Formula, Space group, System, Functional, Electronic specific heat coefficient [mJ/(mol K²)]
nickel selenide Ni₂Se, "Cmcm, orthorhombic", -, PBEsol+DMFT, 12.315
Mo₃NbSe₇Te, "P3m1, trigonal", +1% equibiaxial strain in (0001), PBEsol+DMFT, 8.44
W2TiSe4Te2, P3m1, on the lattice of W2CrSe4Te2, PBEsol+DMFT, 14.751
NbTaSi₃C₅, "P3m1, trigonal", at a pressure of 4.5 GPa, PBEsol+DMFT, 10.42
V5Ni, Cmmm, -, PBEsol+DMFT, 22.968
zirconium vanadium carbide ZrVC, "P2₁/m, monoclinic", -, PBEsol+DMFT, 8.097
lanthanum nickel nitride La₃Ni₂N₆, "I4/mmm, tetragonal", -, PBEsol+DMFT, 9.64
Fe-Ga-Cd compound Fe₃GaCd₂, "P4/mmm, tetragonal", fixed Fe₃GaAl₂ cell, PBEsol+DMFT, 107.34
Ni₂Co₂AsP, "Imma, orthorhombic", -, PBEsol+DMFT, 4.818
Nb₂Hf₂C₂SeS, "P6̄m2, hexagonal", "(1,1) superlattice", PBEsol+DMFT, 7.248
silver copper titanium selenide AgCu₂TiSe₄, "I4̄2m, tetragonal", fixed AgCu₂SnSe₄ cell, PBEsol+DMFT, 25.672
yttrium nickel oxide YNiO₂, "P4/mmm, tetragonal", fixed LaNiO₂ cell, PBEsol+DMFT, 28.612
Sc-Ni-In compound Sc₂NiIn, "P4/mmm, tetragonal", -, PBEsol+DMFT, 5.712
hafnium vanadium aluminum nitride HfVAl₂N₂, "Amm2, orthorhombic", -, PBEsol+DMFT, 10.440
OsRuAl4, Pmc21, -, PBEsol+DMFT, 7.512
scandium palladium gallium silicide Sc₃Pd₂Ga₃Si, "P6̄2m, hexagonal", -, PBEsol+DMFT, 6.408
Ni-Sn compound NiSn, "P6₃/mmc, hexagonal", fixed AuSn cell, PBEsol+DMFT, 6.392
D019 SnFe₃, "P6₃/mmc, hexagonal", -, PBEsol+DMFT, 187.56
Ir-Ni-Pd compound IrNiPd₄, "Amm2, orthorhombic", -1.5% equibiaxial strain in (001), PBEsol+DMFT, 22.836
strontium ruthenium phosphide SrRuP, "P4/nmm, tetragonal", -, PBEsol+DMFT, 4.308
manganese iron boride Mn₃FeB₄, "Pm, monoclinic", -, PBEsol+DMFT, 81.20
Sr2NbO4, I4/mmm, -, PBEsol+DMFT, 12.495
AlZnCo₂Rh₂Ti₂, "Pmmm, orthorhombic", -, PBEsol+DMFT, 14.376
iron gallium carbide Fe₂GaC, "P6̄m2, hexagonal", -1% equibiaxial strain in (101̄0), PBEsol+DMFT, 30.340
FeCu2Ga, P4/mmm, on the lattice of FeNi2Ga, PBEsol+DMFT, 49.36
Cd2WNbN4, P-6m2, -, PBEsol+DMFT, 10.584
Ta-Ru compound Ta₅Ru, "P4/mmm, tetragonal", "(110) facet, 4.5 Å thick film", PBEsol+DMFT, 15.432
Ti2TaV3C4, P-3m1, at 8 GPa, PBEsol+DMFT, 20.96
Mg-Fe-Ga compound Mg₂FeGa₃, "P6₃/mmc, hexagonal", -, PBEsol+DMFT, 25.506
RuCoSi, P4/nmm, +1.5% biaxial strain in the (001) plane, PBEsol+DMFT, 13.989
Hf-Fe-Zn-Ag compound HfFeZn₂Ag₂, "P4̄m2, tetragonal", "(2,2) superlattice", PBEsol+DMFT, 29.124
Ca2Ni3Au, R-3m, -, PBEsol+DMFT, 17.166